{"formula": "Ni3Co4NbSi4", "sg": "Pm", "xc": "DFT-PBEsol", "unit cell volume (Z = 1) [Å³]": 134.7}
{"formula": "WC-type hafnium monosulfide", "sg": "P-6m2", "xc": "MACE-MPA-0 (machine-learned potential)", "volume of the conventional unit cell (Z = 1) [Å³]": 34.32, "volume per atom [Å³]": 17.16}
{"formula": "W3Nb2", "sg": "Fmmm", "xc": "PET-MAD-S 1.6 (machine-learned potential)", "cell volume V [Å³]": 334.7, "number of formula units Z": 4, "volume per atom [Å³]": 16.73}
{"formula": "Zr9C", "sg": "R3m", "xc": "DFT-r2SCAN", "unit cell volume (hexagonal axes) [Å³]": 5225, "number of atoms in the cell": 240, "volume per atom [Å³]": 21.77}